{"compound": "tetragonal Hf2Ru", "space_group": "I4/mmm", "method": "PBEsol+DMFT", "electronic heat capacity coefficient [mJ/(mol K²)]": 6.837}
{"compound": "orthorhombic Rh21CoPt2", "space_group": "Immm", "method": "PBEsol+DMFT", "electronic heat capacity coefficient [mJ/(mol K²)]": 108.70}
{"compound": "MgMo2O4", "space_group": "Fd-3m", "method": "PBEsol+DMFT", "electronic heat capacity coefficient [mJ/(mol K²)]": 4.522}
{"compound": "CuPdP", "space_group": "P4/nmm", "method": "PBEsol+DMFT", "electronic heat capacity coefficient [mJ/(mol K²)]": 4.182}
{"compound": "orthorhombic MnAl6", "system": "uniaxial strain ∥ [001]: -2.25%, transverse dimensions constant", "method": "PBEsol+DMFT", "electronic heat capacity coefficient [mJ/(mol K²)]": 5.411}
{"compound": "orthorhombic NbRuAl", "space_group": "Cmcm", "method": "PBEsol+DMFT", "electronic heat capacity coefficient [mJ/(mol K²)]": 3.495}
{"compound": "rhombohedral Y5Ti3N8", "space_group": "R-3m", "system": "under uniaxial strain of -1.6% in the [1-100] direction", "method": "PBEsol+DMFT", "electronic heat capacity coefficient [mJ/(mol K²)]": 12.93}
{"compound": "orthorhombic CuCo2Sn2", "space_group": "Pmma", "method": "PBEsol+DMFT", "electronic heat capacity coefficient [mJ/(mol K²)]": 13.785}
{"compound": "TaMoAsP", "space_group": "Imm2", "method": "PBEsol+DMFT", "electronic heat capacity coefficient [mJ/(mol K²)]": 3.644}
{"compound": "Ti2Sn", "space_group": "I4/mmm", "method": "PBEsol+DMFT", "electronic heat capacity coefficient [mJ/(mol K²)]": 9.915}
{"compound": "CdInPd3Si", "space_group": "R3m", "method": "PBEsol+DMFT", "electronic heat capacity coefficient [mJ/(mol K²)]": 6.342}
{"compound": "tetragonal V2PtSi2", "space_group": "P4/mbm", "method": "PBEsol+DMFT", "electronic heat capacity coefficient [mJ/(mol K²)]": 11.190}
{"compound": "Ni2RhAl5", "space_group": "P2", "method": "PBEsol+DMFT", "electronic heat capacity coefficient [mJ/(mol K²)]": 6.448}
{"compound": "trigonal RuAg2Cu3", "space_group": "P3m1", "system": "ε_biax = +1.2% in the (0001) plane", "method": "PBEsol+DMFT", "electronic heat capacity coefficient [mJ/(mol K²)]": 14.310}
{"compound": "orthorhombic Pt3Au3NiSn", "space_group": "Amm2", "system": "fixed Pd3Pt3NiSn cell", "method": "PBEsol+DMFT", "electronic heat capacity coefficient [mJ/(mol K²)]": 21.760}
{"compound": "V8N", "space_group": "P42/mnm", "system": "(100) surface, 4.3 Å film", "method": "PBEsol+DMFT", "electronic heat capacity coefficient [mJ/(mol K²)]": 53.775}
{"compound": "tetragonal Ti2ZnGa", "space_group": "P4/mmm", "system": "ε_biax = +1.2% in the (001) plane", "method": "PBEsol+DMFT", "electronic heat capacity coefficient [mJ/(mol K²)]": 13.084}
{"compound": "hexagonal IrNi5", "space_group": "P-62m", "system": "P = 8 GPa", "method": "PBEsol+DMFT", "electronic heat capacity coefficient [mJ/(mol K²)]": 49.074}
{"compound": "ZrRuFeSn", "space_group": "F-43m", "method": "PBEsol+DMFT", "electronic heat capacity coefficient [mJ/(mol K²)]": 1.148}
{"compound": "monoclinic Ni6PtPd", "space_group": "Cm", "method": "PBEsol+DMFT", "electronic heat capacity coefficient [mJ/(mol K²)]": 112.80}
{"compound": "tetragonal Rh2Cu3", "space_group": "I4/mmm", "method": "PBEsol+DMFT", "electronic heat capacity coefficient [mJ/(mol K²)]": 28.815}
{"compound": "TaCo2Ni", "space_group": "I-4m2", "system": "+1.5% shear strain between [100] and [001]", "method": "PBEsol+DMFT", "electronic heat capacity coefficient [mJ/(mol K²)]": 36.656}
{"compound": "monoclinic Zr2CrMn2Fe", "space_group": "C2/m", "method": "PBEsol+DMFT", "electronic heat capacity coefficient [mJ/(mol K²)]": 70.14}
{"compound": "(1 1 0)-oriented cubic TiNiCuAl surface", "space_group": "F-43m", "system": "6.2 Å thin film", "method": "PBEsol+DMFT", "electronic heat capacity coefficient [mJ/(mol K²)]": 8.220}